Computed values

1. tetragonal Ag2AuSiTe4 (I-42m): r2SCAN+rVV10 unit cell volume (Z = 2) 473.6 Å³, volume per atom 29.60 Å³
2. orthorhombic CeCuHf2N4 (Cmcm): PBEsol unit cell volume (Z = 4) 383.0 Å³
3. tetragonal Ni2PdIn (P4/mmm): SCAN unit cell volume (Z = 1) 54.83 Å³
4. rhombohedral PtIr (R-3m): PBEsol unit cell volume (hexagonal axes, 6 atoms) 87.21 Å³
5. orthorhombic CoPtCu2Al8 (C222): MACE-MPA-0 (machine-learned potential) unit cell volume 358.7 Å³, number of formula units Z 2
6. cubic Ba3WO6 (Fm-3m): PBEsol unit cell volume 688.3 Å³, number of formula units Z 4
7. W2Nb (Cmcm): MACE-MPA-0 (machine-learned potential) unit cell volume 200.4 Å³, number of atoms in the cell 12
8. ω-Zr (P6/mmm): SCAN+rVV10 unit cell volume 68.52 Å³, number of atoms in the cell 3